DFT results

Calculations on a substitutional Ge impurity at the Bi site in BiGaO$_3$ [Pmc2$_1$] (1/6 substitution) with DFT-r2SCAN (remark: doubtful: the result may have an error that comes from the set-up or the analysis) yield a ⟨d$_{NN}$⟩ (dopant site, 6-fold coordination) of 2.209 Å.